{"compound": "silver nitrate (AgNO₃)", "space_group": "P2₁2₁2, no. 18", "method": "PBEsol", "energy difference ΔE with respect to the R3c phase [meV/atom]": 19.67}